Calculated properties

1. CdPbSe₂ [P-4m2]: DFT (PBEsol) formation enthalpy -0.38 eV/atom
2. Cs₃LiGa₈ [I-4m2]: r2SCAN meta-GGA formation enthalpy -0.18 eV/atom
3. ReIrSi2 [P21]: r2SCAN+rVV10 formation enthalpy -0.43 eV/atom
4. merwinite (tricalcium magnesium disilicate): r2SCAN meta-GGA formation enthalpy -3.25 eV/atom [experimental value: formation enthalpy -4567.7 kJ/mol (merwinite, 298 K)]
5. lithium tungstate(IV): DFT (PBE) formation enthalpy -2.25 eV/atom [experimental value: Li2WO4 (trigonal, R-3): formation enthalpy -1604 kJ/mol]
6. tetratitanium heptoxide [C2/m]: r2SCAN+rVV10 formation enthalpy -3.31 eV/atom [experimental value: Ti4O7 (P-1): formation enthalpy -3404.5 kJ/mol (single crystal, 298.15 K, 3rd law equilibria)]
7. titanium nitride fluoride [I4₁md]: r2SCAN+D4 formation enthalpy -2.40 eV/atom
8. vanadium monoxide [P4₂/mmc]: r2SCAN+U formation enthalpy -1.77 eV/atom [experimental value: VO (face-centred cubic, Fm-3m): formation enthalpy -431.8 kJ/mol (298 K)]
9. La3Zn2Sb3O14 [R-3m]: r2SCAN meta-GGA formation enthalpy -2.42 eV/atom
10. CsBiOSe [P4/nmm]: HSE06 hybrid DFT formation enthalpy -1.00 eV/atom
11. MoRuNiAl [P4mm]: AM05 formation enthalpy -0.30 eV/atom
12. Sc₃B₂N₃ [Cmmm]: r2SCAN meta-GGA formation enthalpy -1.66 eV/atom